Cs4SeS (P4/mmm) / r2SCAN+rVV10 shifted to the HSE06 gap / photon energy hν at the 1 per micron onset of direct absorption: 3.40 eV / calculated E_onset − Eg: 0.61 eV / photon energy hν at the 10 per micron onset of direct absorption: 3.62 eV / linear absorption coefficient (direct transitions, 589 nm): 0.00 per μm / theoretical maximum power conversion efficiency of a 0.5 μm thick solar cell from direct absorption: 1.6 %
YTa(PO4)2(SO4) (Cc, no. 9) / r2SCAN shifted to the HSE06 gap / photon energy hν at the 1 per micron onset of direct absorption: 5.12 eV / calculated E_onset − Eg: 0.32 eV / photon energy hν at the 10 per micron onset of direct absorption: 5.35 eV / linear absorption coefficient (direct transitions, 589 nm): 0.00 per μm / theoretical maximum power conversion efficiency of a 0.5 μm thick solar cell from direct absorption: 0.0 %